Calculated properties

Task: estimate the r2SCAN result for strontium chloride (SrCl2) (space group Pnnm) (remark: doubtful: two programs disagree under PBEsol).
Answer: volume of the unit cell (6 atoms) 197.4 Å³

Task: estimate the PET-OMat-S (machine-learned potential) result for L10 NiPt (space group P4/mmm).
Answer: unit-cell volume 26.63 Å³ and number of formula units Z 1

Task: estimate the PBEsol result for corundum-type Mn2O3 (space group R-3c) (remark: doubtful).
Answer: unit cell volume (hexagonal axes) 263.1 Å³ and number of formula units Z 6

Task: estimate the PET-OMat-S (machine-learned potential) result for AlIn2Sb2As (space group P3m1).
Answer: unit cell volume 191.9 Å³ and number of formula units Z 1

Task: estimate the r2SCAN result for In2AgLiSe4 (space group I-4).
Answer: unit cell volume 435.2 Å³ and number of formula units Z 2

Task: estimate the r2SCAN result for Li2Sr3Tl (space group P-3m1).
Answer: unit cell volume (12 atoms) 426.5 Å³ and volume per atom 35.54 Å³

Task: estimate the rVV10 result for H6S2IBr (space group R3m).
Answer: unit cell volume (hexagonal axes) 505.4 Å³ and number of atoms in the cell 30

Q: What does HSEsol give for AuSi2P3 (space group Cc)?
A: The cell volume is 448.3 Å³ and the number of atoms in the cell is 24.

Q: What does PET-OMAD-S (machine-learned potential) give for HgCdSSe (space group R3m)?
A: The conventional cell volume (hexagonal axes) is 320.4 Å³ and the number of formula units Z is 3.

Q: What does HSE06 give for strontium molybdate (SrMoO4) (space group I4_1/amd)?
A: The volume of the conventional unit cell (Z = 4) is 405.7 Å³.

Q: What does PBE give for rock-salt LaP (space group Fm-3m)?
A: The unit-cell volume is 221.8 Å³ and the number of atoms in the cell is 8.

Task: estimate the LDA result for YBa (space group P-3m1).
Answer: cell volume V (Z = 2) 152.3 Å³ and volume per atom 38.08 Å³

Q: What does r2SCAN give for zinc oxide (ZnO) (space group P3m1)?
A: The cell volume is 142.6 Å³ and the number of formula units Z is 6.

Q: What does r²SCAN+rVV10 give for Bi2Sb3P3 (space group P-1)?
A: The cell volume V is 1795 Å³ and the number of formula units Z is 8.

Task: estimate the rev-vdW-DF2 result for MoTiW2Se8 (space group Pmm2).
Answer: unit cell volume 249.1 Å³ and number of formula units Z 1

Task: estimate the PBE result for Heusler Au2ZrIn (space group Fm-3m).
Answer: unit cell volume 317.1 Å³ and number of atoms in the cell 16